AlOBr (#29); rev-vdW-DF2; theoretical electronic band gap of an unsupported layer 3.23 eV